Computed values

crystal & space group & theory & result \\
\hline
CsCe(CO3)2 & C2/c & r2SCAN+U & distance to the next valence band of its spin 0.00 eV; distance to the valence top of the other spin 2.06 eV \\
cubic Fr2TlEuF6 & Fm-3m, No. 225 & r2SCAN & electron density of states mass 11 m_e; effective density of conduction states at 300 K 8.8e+20 per cm³; distance to the next conduction band of its spin 3.73 eV; hole mass 1.6 m_e; hole density of states mass 1.7 m_e; effective density of valence states at 300 K 5.4e+19 per cm³ \\